Calculated properties

According to DFT (r2SCAN), β-tungsten oxide (W10O29) (applied [001]–[010] shear of +3.6%) (remark: doubtful: the result may have an error that comes from the set-up or the analysis) has a maximum distance from O to its first-shell neighbors of 2.233 Å.